We ran r²SCAN+D3(BJ) on Ti2Mo2S5Se3 [P3m1, No. 156] and found that its lowest optical phonon at the zone centre (negative if imaginary) is 16.96 cm⁻¹.

We ran DFT (r2SCAN) on a (11-20)-oriented surface of Al2SeS [R3m, No. 160] and found that its surface energy is 0.76 J/m2.

We ran DFT (r2SCAN) on Ti4Nb3Mo4 [C2/m, No. 12] and found that its volume is 16.6 Å³/atom.

We ran MACE-MPA-0 (machine-learned potential) on CaAgCdSi2 [I-4m2, No. 119] and found that its bulk modulus is 68 GPa.

When RaCo2N2 [I4/mcm] is calculated with DFT (r2SCAN), the calculated band gap with spin-orbit coupling is 0.00 eV.

We ran DFT (r2SCAN) on Ca6(Te2O6)(TeO3)2Br4 [C2/m] and found that its nearest neighbours (Te–O) is 1.84 Å, its nearest neighbours (Ca–O) is 2.23 Å and its nearest neighbours (Ca–Br) is 3.13 Å.

We ran r²SCAN+rVV10 on I4/mmm BaO2(001) on F-43m BP(110) and found that its work of separation is 0.379 J/m², its shortest distance across is 2.72 Å and its interface dipole is -0.615 eV.

When Sc4RuInGa2 [R-3m, No. 166] is calculated with DFT (r2SCAN), the unscreened plasma energy of free electrons is 3.13 eV, the lowest plasmon is 13.73 eV, the sunlight absorbed by an opaque piece is 45 %, the daylight through a 10 nm film is 25 %, the width of hyperbolic range is 0.00 eV and the mean interband ε2 from 800 to 2500 nm is 36.

When Ba4CuAgSi6 [Fmm2, No. 42] is calculated with hybrid DFT (HSE06), the calculated band gap is 0.00 eV.

We ran DFT (r2SCAN) on Cu8GeS6 [Pmn21] and found that its bulk modulus is 70 GPa.

When NiPtAl2 [P4/mmm, No. 123] is calculated with vdW-DF2, the reflectance at 589 nm is 50.84 %, the refractive index at 589 nm is 2.257, the extinction coefficient at 589 nm is 2.785, the refractive index at 193 nm is 1.781 and the extinction coefficient at 193 nm is 1.991.

We ran DFT (r2SCAN) on CaCu3Ga2Sb2O12 [Pn-3, No. 201] and found that its site moments (Cu) is 0.68 μB and its site moments (O) is 0.08 μB.

When β-bismuth sesquioxide is calculated with DFT (r2SCAN) (remark: signs depend on the cell's orientation), the second-harmonic coefficient (d14) is -3.51 pm/V.

When Ag2CdSiS4 [I-42m, No. 121] is calculated with r²SCAN shifted to the HSE06 gap, the calculated onset above band gap is 0.21 eV, the onset of direct absorption at 10 per μm is 3.63 eV, the direct absorption at 589 nm is 0.00 per μm and the efficiency of an ideal solar cell 0.5 μm thick by direct absorption is 13.7 %.

We ran mTASK on KCN5O2 [Cc] and found that its calculated smallest direct gap is 3.937 eV.

When UNpO4 [R-3m] is calculated with hybrid DFT (HSE06), the calculated least direct gap is 1.89 eV.